{"compound": "Ga2AlSbAs2", "space_group": "C222", "method": "PET-MAD-S 1.6 (machine-learned potential)", "atomic volume [Å³ per atom]": 20.3}
{"compound": "CaSn3", "space_group": "Pm-3m, No. 221", "method": "PBEsol+SOC", "unscreened plasma frequency [eV]": 4.8, "rms Fermi velocity [×10⁶ m/s]": 0.89, "density of states at the Fermi level for both spins [per eV per atom]": 0.28, "dimensionless electron–phonon coupling (EPC) strength λ": 0.43, "transport EPC parameter": 0.42, "phonon energy ħω where cumulative λtr(ω) reaches λtr/2 [meV]": 9.9}
{"compound": "Ni2Cu7Zn3", "space_group": "I4/mmm, No. 139", "method": "r2SCAN", "bulk elastic modulus [GPa]": 159}
{"compound": "BaCo2Ge2", "space_group": "I4/mmm, No. 139", "method": "PBEsol+U", "atomic volume [Å³ per atom]": 18.9}
{"compound": "SrSnTeO6", "space_group": "P312, No. 149", "method": "HSE06", "theoretical direct band gap [eV]": 4.794}
{"compound": "CmTeCl", "space_group": "P4/nmm, No. 129", "method": "r2SCAN+rVV10", "energy above the ground-state hull [meV/atom]": 0.0, "crystal binding energy relative to isolated atoms [eV per atom]": 4.70, "volumetric mass density [g/cm^3]": 8.63, "total magnetic moment [μB per formula unit]": 7, "ΔEf with SOC [eV per atom]": -2.013}
{"compound": "Co(SO4)2", "space_group": "P1, No. 1", "method": "r2SCAN+U", "44 component of the elastic stiffness tensor in Voigt notation [GPa]": 25.7, "55 component of the elastic stiffness tensor in Voigt notation [GPa]": 23.2, "66 component of the elastic stiffness tensor in Voigt notation [GPa]": 18.4, "14 component of the elastic stiffness tensor in Voigt notation [GPa]": 2.9, "15 component of the elastic stiffness tensor in Voigt notation [GPa]": -2.5, "16 component of the elastic stiffness tensor in Voigt notation [GPa]": -0.2}
{"compound": "Li3SmS3", "space_group": "R-3, No. 148", "method": "r2SCAN", "basal-plane hole effective mass [mₑ]": 2.2, "hole effective mass along the c axis [mₑ]": 0.51}
{"compound": "Mn3Cr3Nb2O16", "space_group": "P1, No. 1", "method": "r2SCAN+U", "average net Bader charge per Mn atom [e]": 1.99, "average net Bader charge per Cr atom [e]": 1.94, "average net Bader charge per Nb atom [e]": 2.87, "average net Bader charge per O atom [e]": -1.10}
{"compound": "CsNa5As2", "space_group": "P3m1, No. 156", "method": "TASK", "median optical transition energy [eV]": 4.770}
{"compound": "NbNiAs", "space_group": "Pnma, No. 62", "method": "HSE06+SOC", "intrinsic σ/τ along c at 300 K [×10¹⁸ per Ω m s]": 90, "intrinsic σ/τ along c at 600 K [×10¹⁸ per Ω m s]": 100, "intrinsic σ/τ along c at 900 K [×10¹⁸ per Ω m s]": 120}
{"compound": "TlCd2AuS4", "space_group": "I4/m, No. 87", "method": "HSE06", "theoretical energy gap [eV]": 1.17}